First-principles data

When Be$_{2}$TeSe in No. 115 is calculated with DFT (LDA), the mean atomic volume is 18.9 Å3/atom.